First-principles data

Calculations on Ge3S4F4 (space group P-4) with r2SCAN+rVV10 yield a cell volume of 213.5 Å³ and a number of formula units Z of 1.
With Stillinger-Weber (force field), we obtain for ordered Cd₀.₅Hg₀.₅S (space group Ima2, orthorhombic) a volume of the conventional unit cell (32 atoms) of 799.5 Å³ and a volume per atom of 24.98 Å³.
Calculations on SnPbSi₂O₈ (space group Cmmm, orthorhombic) with r2SCAN yield a unit-cell volume (24 atoms) of 246.4 Å³.
Calculations on the potassium cadmium chloride K₂CdCl₄ (space group C2/m, monoclinic) with r2SCAN+D3(BJ) (remark: doubtful: it relaxed to a cell whose proportions differ from the given one's by over 8%) yield a volume of the unit cell of 368.2 Å³ and a number of formula units Z of 2.